First-principles data

orthorhombic Ca$_2$CdAsSb (Cmc2$_1$); r2SCAN; volume: 28 Å³ per atom
(10$\bar{1}$4)-oriented rhombohedral Ag$_2$SnCl$_6$ surface (R$\bar{3}$); r2SCAN+rVV10; surface energy: 0.2 J/m²
triclinic La$_4$Ni$_2$TiSnO$_{12}$ (P$\bar{1}$); a learned potential, harmonic, on a structure that the potential relaxed and DFT didn't; lowest optical phonon at Γ (negative if imaginary) by a learned potential: -146 cm⁻¹; highest phonon at Γ without the LO shift by a learned potential: 732 cm⁻¹; lowest phonon among the waves that double the cell (negative if imaginary) by a learned potential: -146 cm⁻¹; most imaginary phonon (negative, or 0 if there is none) by a learned potential: -146 cm⁻¹; top of the phonon spectrum by a learned potential: 735 cm⁻¹
RhPt6Cu5 (Immm); r2SCAN; mean Bader charge (Rh): 0.18 e; mean Bader charge (Pt): -0.37 e; mean Bader charge (Cu): 0.41 e
hexagonal NaSnP (P6$_3$mc); r2SCAN+rVV10; rms displacement along one axis at 0 K (Na): 0.077 Å; rms displacement along one axis at 0 K (Sn): 0.043 Å; rms displacement along one axis at 0 K (P): 0.055 Å
hexagonal Mg$_4$Pt$_2$AlGe (P$\bar{6}$m2); r2SCAN; interband ε2 (3 eV): 12; interband ε2 (5 eV): 7.5
monoclinic SrNiHfS$_3$ (P2$_1$/m); r2SCAN; states at the Fermi level: 0.14 per eV per atom
VCr3Ir4 (I4/mmm); r2SCAN + spin-orbit coupling; orbital moments (spins along c, V): 0.075 μB; orbital moments (spins along a, V): 0.028 μB
monoclinic Pb$_5$Sn$_3$SSe$_7$ (Pm), Sn$_{i}^{×}$, supercell size: 32 atoms, reference: pure elements; PET-MAD-S 1.6 (machine-learned potential); defect formation energy: 2.0 eV
Na5Eu4Si4O16F (I-4), at 300 K; r2SCAN; median speed (heat carriers): 2.5 km/s
MgZnSe2 (Pna21), electrons; HSE06 + spin-orbit coupling; Seebeck coefficient at 900 K (doping 1e+18 per cm³): -417 μV/K; Seebeck coefficient at 900 K (doping 1e+19 per cm³): -226 μV/K; Seebeck coefficient at 900 K (doping 1e+20 per cm³): -80 μV/K
Fm-3m ScAs(100) on P4mm BaTiO3(100); r2SCAN+rVV10 with HSE06 band edges (remark: this method failed a lab check: a barrier's change between two metals on one substrate); electron barrier: 0.22 eV; hole barrier: 3.07 eV
orthorhombic NiPd$_5$ (Cmmm); r2SCAN + spin-orbit coupling; magnetic anisotropy constant: 0.095 MJ/m³; magnetic anisotropy energy: 0.051 meV per magnetic atom; magnetic anisotropy field: 0.60 T; magnetic hardness parameter: 0.87; bound on the energy product: 31 kJ/m³; spin magnetisation: 0.40 T
triclinic CuMoO$_4$ (P$\bar{1}$); r2SCAN; rms displacement at 298 K (Cu, a): 0.100 Å; rms displacement at 298 K (Cu, b): 0.080 Å; rms displacement at 298 K (Cu, c): 0.079 Å; rms displacement at 298 K (Mo, a): 0.083 Å; rms displacement at 298 K (Mo, b): 0.074 Å; rms displacement at 298 K (Mo, c): 0.071 Å
monoclinic RbCuScSe$_3$ (P2$_1$/m); r2SCAN+rVV10; wavelength (dip in reflectance): 720 nm; reflectance (dip in reflectance): 13 %
InAs, Re$_{In}$, in the growth regime where the defect forms most readily; r2SCAN+rVV10 with HSE06 band edges; formation energy with Fermi level at valence band top (charge +3): 2.73 eV; formation energy with Fermi level at valence band top (charge +2): 2.06 eV; formation energy with Fermi level at valence band top (charge +1): 2.19 eV; formation energy with Fermi level at valence band top (charge 0): 2.57 eV; formation energy with Fermi level at valence band top (charge -1): 3.63 eV
triclinic C$_6$H$_6$BrCdNO$_3$ (P$\bar{1}$); r2SCAN+rVV10; field gradient Vzz (Br): -10.8 ×10²¹ V/m²; field gradient's asymmetry (Br): 0.57; quadrupole coupling size (Br): 80.5 MHz; highest NQR line (Br): 42.4 MHz
tetragonal SrRuO$_3$ (I4/mcm), under biaxial strain of -1.2% in the (100) plane; r2SCAN; theoretical band gap: 0.0 eV [lab value: unstrained SrRuO3 (phase not stated): band gap = 0 eV (metallic, no gap)]
rhombohedral Ag$_7$NiF$_{12}$ (R$\bar{3}$); r2SCAN+U; energy of formation: -1.3 eV per atom
tetragonal SrCdAl$_3$ (I4mm); r2SCAN; density: 4.09 g/cm³; energy above competing phases: 0 meV/atom; cohesive energy: 3.00 eV/atom; states at Fermi level: 0.20 per eV per atom
cubic Na$_6$MnCl$_8$ (Fm$\bar{3}$m); r2SCAN+U; nearest neighbours (Mn–Cl): 2.57 Å; nearest neighbours (Na–Cl): 2.79 Å
orthorhombic Ba$_3$GeS$_5$ (Pnma), electrons; HSE06 + spin-orbit coupling; highest power factor over relaxation time (300 K): 8.9 ×10¹⁰ W/(m K² s); highest power factor over relaxation time (600 K): 20 ×10¹⁰ W/(m K² s); highest power factor over relaxation time (900 K): 28 ×10¹⁰ W/(m K² s)
Ba3Nb2O7 (I4/mmm); r2SCAN; interband ε2 (3 eV): 0.56; interband ε2 (5 eV): 3.0
tetragonal Mn$_5$Au$_3$ (P4/mmm); MS1 (remark: not the ground state); net moment: 2.4 μB per atom